First-principles data

sodium lutetium sulfide [R3̄m, #166], at 300 K / r²SCAN / lattice thermal conductivity κ_L of an individual 100 nm crystallite along the a axis: 4.3 W m⁻¹ K⁻¹ / b-axis κ_ph within one 100 nm crystallite: 4.3 W m⁻¹ K⁻¹ / κ_L ∥ c (within one 100 nm grain): 1.1 W m⁻¹ K⁻¹
Li₁₆Nb₂ON₈ [R3̄, #148], at 600 K / r²SCAN / lattice thermal conductivity κ_L of an individual 100 nm crystallite along the a axis: 2.8 W m⁻¹ K⁻¹ / b-axis κ_ph within one 100 nm crystallite: 2.8 W m⁻¹ K⁻¹ / κ_L ∥ c (within one 100 nm grain): 2.8 W m⁻¹ K⁻¹
CrZrSbO₆ [P4₂nm, #102], at 600 K / r2SCAN+U / lattice thermal conductivity κ_L of an individual 100 nm crystallite along the a axis: 5.6 W m⁻¹ K⁻¹ / b-axis κ_ph within one 100 nm crystallite: 5.6 W m⁻¹ K⁻¹ / κ_L ∥ c (within one 100 nm grain): 5.4 W m⁻¹ K⁻¹
Ti₂VO₄ [Fdd2, #43], at 600 K / r2SCAN+U / lattice thermal conductivity κ_L of an individual 100 nm crystallite along the a axis: 3.9 W m⁻¹ K⁻¹ / b-axis κ_ph within one 100 nm crystallite: 3.2 W m⁻¹ K⁻¹ / κ_L ∥ c (within one 100 nm grain): 4.9 W m⁻¹ K⁻¹
In2O3 [Pbca], at 600 K / r²SCAN / lattice thermal conductivity κ_L of an individual 100 nm crystallite along the a axis: 3.7 W m⁻¹ K⁻¹ / b-axis κ_ph within one 100 nm crystallite: 3.4 W m⁻¹ K⁻¹ / κ_L ∥ c (within one 100 nm grain): 3.1 W m⁻¹ K⁻¹
Bi(SeO3)Cl [Pnma], at 300 K / r²SCAN / lattice thermal conductivity κ_L of an individual 100 nm crystallite along the a axis: 0.89 W m⁻¹ K⁻¹ / b-axis κ_ph within one 100 nm crystallite: 1.2 W m⁻¹ K⁻¹ / κ_L ∥ c (within one 100 nm grain): 0.67 W m⁻¹ K⁻¹
Sr2CoO2Cl2 [I4/mmm], at 600 K / r2SCAN+U / lattice thermal conductivity κ_L of an individual 100 nm crystallite along the a axis: 2.3 W m⁻¹ K⁻¹ / b-axis κ_ph within one 100 nm crystallite: 2.3 W m⁻¹ K⁻¹ / κ_L ∥ c (within one 100 nm grain): 0.55 W m⁻¹ K⁻¹
gold difluoride [Cmce, #64], at 300 K / r2SCAN+rVV10 / lattice thermal conductivity κ_L of an individual 100 nm crystallite along the a axis: 4.9 W m⁻¹ K⁻¹ / b-axis κ_ph within one 100 nm crystallite: 0.89 W m⁻¹ K⁻¹ / κ_L ∥ c (within one 100 nm grain): 3.4 W m⁻¹ K⁻¹
Sr₂ZnCoO₂Se₂ [P3m1, #156], at 600 K / r²SCAN / lattice thermal conductivity κ_L of an individual 100 nm crystallite along the a axis: 2.6 W m⁻¹ K⁻¹ / b-axis κ_ph within one 100 nm crystallite: 2.6 W m⁻¹ K⁻¹ / κ_L ∥ c (within one 100 nm grain): 1.2 W m⁻¹ K⁻¹
weberite-type La₃NbO₇ [Pnma, #62], at 300 K / r²SCAN / lattice thermal conductivity κ_L of an individual 100 nm crystallite along the a axis: 2.0 W m⁻¹ K⁻¹ / b-axis κ_ph within one 100 nm crystallite: 1.5 W m⁻¹ K⁻¹ / κ_L ∥ c (within one 100 nm grain): 1.4 W m⁻¹ K⁻¹
Ca₅CoO₆ [C2/m, #12], at 300 K / r2SCAN+U / lattice thermal conductivity κ_L of an individual 100 nm crystallite along the a axis: 2.9 W m⁻¹ K⁻¹ / b-axis κ_ph within one 100 nm crystallite: 2.6 W m⁻¹ K⁻¹ / κ_L ∥ c (within one 100 nm grain): 2.8 W m⁻¹ K⁻¹
wurtzite cadmium(II) oxide [P6₃mc, #186], at 300 K / r²SCAN / lattice thermal conductivity κ_L of an individual 100 nm crystallite along the a axis: 8.2 W m⁻¹ K⁻¹ / b-axis κ_ph within one 100 nm crystallite: 8.2 W m⁻¹ K⁻¹ / κ_L ∥ c (within one 100 nm grain): 13 W m⁻¹ K⁻¹
Sr5As2P6 [C2/m], at 300 K / r2SCAN+rVV10 / lattice thermal conductivity κ_L of an individual 100 nm crystallite along the a axis: 1.9 W m⁻¹ K⁻¹ / b-axis κ_ph within one 100 nm crystallite: 2.0 W m⁻¹ K⁻¹ / κ_L ∥ c (within one 100 nm grain): 2.1 W m⁻¹ K⁻¹
Sr₂HfO₄ [P4₂/ncm, #138], at 300 K / r²SCAN / lattice thermal conductivity κ_L of an individual 100 nm crystallite along the a axis: 2.3 W m⁻¹ K⁻¹ / b-axis κ_ph within one 100 nm crystallite: 2.3 W m⁻¹ K⁻¹ / κ_L ∥ c (within one 100 nm grain): 1.4 W m⁻¹ K⁻¹
copper(II) oxide [I4/m, #87], at 600 K / r²SCAN / lattice thermal conductivity κ_L of an individual 100 nm crystallite along the a axis: 4.4 W m⁻¹ K⁻¹ / b-axis κ_ph within one 100 nm crystallite: 4.4 W m⁻¹ K⁻¹ / κ_L ∥ c (within one 100 nm grain): 12 W m⁻¹ K⁻¹
NaDySe₂ [R3̄m, #166], at 300 K / r2SCAN+rVV10 / lattice thermal conductivity κ_L of an individual 100 nm crystallite along the a axis: 3.9 W m⁻¹ K⁻¹ / b-axis κ_ph within one 100 nm crystallite: 3.9 W m⁻¹ K⁻¹ / κ_L ∥ c (within one 100 nm grain): 1.2 W m⁻¹ K⁻¹
LiAuS [Fddd, #70], at 300 K / r²SCAN / lattice thermal conductivity κ_L of an individual 100 nm crystallite along the a axis: 1.4 W m⁻¹ K⁻¹ / b-axis κ_ph within one 100 nm crystallite: 1.0 W m⁻¹ K⁻¹ / κ_L ∥ c (within one 100 nm grain): 1.6 W m⁻¹ K⁻¹
orthorhombic barium disilicide [Pnma, #62], at 600 K / r²SCAN / lattice thermal conductivity κ_L of an individual 100 nm crystallite along the a axis: 0.57 W m⁻¹ K⁻¹ / b-axis κ_ph within one 100 nm crystallite: 0.68 W m⁻¹ K⁻¹ / κ_L ∥ c (within one 100 nm grain): 0.62 W m⁻¹ K⁻¹
Sr₃Sc(BO₃)₃ [R3̄, #148], at 600 K / r²SCAN / lattice thermal conductivity κ_L of an individual 100 nm crystallite along the a axis: 1.1 W m⁻¹ K⁻¹ / b-axis κ_ph within one 100 nm crystallite: 1.1 W m⁻¹ K⁻¹ / κ_L ∥ c (within one 100 nm grain): 1.4 W m⁻¹ K⁻¹
iridium(III) bromide [C2/m, #12], at 600 K / r2SCAN+rVV10 / lattice thermal conductivity κ_L of an individual 100 nm crystallite along the a axis: 3.1 W m⁻¹ K⁻¹ / b-axis κ_ph within one 100 nm crystallite: 3.1 W m⁻¹ K⁻¹ / κ_L ∥ c (within one 100 nm grain): 0.65 W m⁻¹ K⁻¹
Y₂SeS₂ [Immm, #71], at 300 K / r2SCAN+rVV10 / lattice thermal conductivity κ_L of an individual 100 nm crystallite along the a axis: 7.0 W m⁻¹ K⁻¹ / b-axis κ_ph within one 100 nm crystallite: 5.7 W m⁻¹ K⁻¹ / κ_L ∥ c (within one 100 nm grain): 2.8 W m⁻¹ K⁻¹
NaEr(SO₄)₂ [P2₁/m, #11], at 300 K / r²SCAN / lattice thermal conductivity κ_L of an individual 100 nm crystallite along the a axis: 1.8 W m⁻¹ K⁻¹ / b-axis κ_ph within one 100 nm crystallite: 1.9 W m⁻¹ K⁻¹ / κ_L ∥ c (within one 100 nm grain): 0.76 W m⁻¹ K⁻¹
Ba₂PbO₃ [P1̄, #2], at 300 K / r²SCAN / lattice thermal conductivity κ_L of an individual 100 nm crystallite along the a axis: 1.4 W m⁻¹ K⁻¹ / b-axis κ_ph within one 100 nm crystallite: 1.6 W m⁻¹ K⁻¹ / κ_L ∥ c (within one 100 nm grain): 1.4 W m⁻¹ K⁻¹
Sm₂SiO₄Se [Pbcm, #57], at 600 K / r²SCAN / lattice thermal conductivity κ_L of an individual 100 nm crystallite along the a axis: 1.2 W m⁻¹ K⁻¹ / b-axis κ_ph within one 100 nm crystallite: 1.7 W m⁻¹ K⁻¹ / κ_L ∥ c (within one 100 nm grain): 1.2 W m⁻¹ K⁻¹
CdInAsS [R3m, #160], at 300 K / r2SCAN+rVV10 / lattice thermal conductivity κ_L of an individual 100 nm crystallite along the a axis: 5.7 W m⁻¹ K⁻¹ / b-axis κ_ph within one 100 nm crystallite: 5.7 W m⁻¹ K⁻¹ / κ_L ∥ c (within one 100 nm grain): 4.7 W m⁻¹ K⁻¹
ZnGeN2 [I-42d], at 300 K / r²SCAN / lattice thermal conductivity κ_L of an individual 100 nm crystallite along the a axis: 19 W m⁻¹ K⁻¹ / b-axis κ_ph within one 100 nm crystallite: 19 W m⁻¹ K⁻¹ / κ_L ∥ c (within one 100 nm grain): 20 W m⁻¹ K⁻¹
ordered Mg₀.₅Cd₀.₅S [R3m, #160], at 300 K / r²SCAN / lattice thermal conductivity κ_L of an individual 100 nm crystallite along the a axis: 8.9 W m⁻¹ K⁻¹ / b-axis κ_ph within one 100 nm crystallite: 8.9 W m⁻¹ K⁻¹ / κ_L ∥ c (within one 100 nm grain): 3.7 W m⁻¹ K⁻¹
CuCd2GaS4 [Cm], at 300 K / r²SCAN / lattice thermal conductivity κ_L of an individual 100 nm crystallite along the a axis: 1.3 W m⁻¹ K⁻¹ / b-axis κ_ph within one 100 nm crystallite: 2.0 W m⁻¹ K⁻¹ / κ_L ∥ c (within one 100 nm grain): 1.3 W m⁻¹ K⁻¹
SrAg₂O₄ [I4₁/a, #88], at 300 K / r²SCAN / lattice thermal conductivity κ_L of an individual 100 nm crystallite along the a axis: 7.3 W m⁻¹ K⁻¹ / b-axis κ_ph within one 100 nm crystallite: 7.3 W m⁻¹ K⁻¹ / κ_L ∥ c (within one 100 nm grain): 8.5 W m⁻¹ K⁻¹
TbBi₂O₄Cl [P4/mmm, #123], at 300 K / r²SCAN / lattice thermal conductivity κ_L of an individual 100 nm crystallite along the a axis: 7.0 W m⁻¹ K⁻¹ / b-axis κ_ph within one 100 nm crystallite: 7.0 W m⁻¹ K⁻¹ / κ_L ∥ c (within one 100 nm grain): 0.88 W m⁻¹ K⁻¹
CaAu₂O₄ [I4₁/a, #88], at 300 K / r²SCAN / lattice thermal conductivity κ_L of an individual 100 nm crystallite along the a axis: 5.9 W m⁻¹ K⁻¹ / b-axis κ_ph within one 100 nm crystallite: 5.9 W m⁻¹ K⁻¹ / κ_L ∥ c (within one 100 nm grain): 6.8 W m⁻¹ K⁻¹
Ca2GaTaO6 [P21/c], at 600 K / r²SCAN / lattice thermal conductivity κ_L of an individual 100 nm crystallite along the a axis: 2.8 W m⁻¹ K⁻¹ / b-axis κ_ph within one 100 nm crystallite: 2.6 W m⁻¹ K⁻¹ / κ_L ∥ c (within one 100 nm grain): 2.8 W m⁻¹ K⁻¹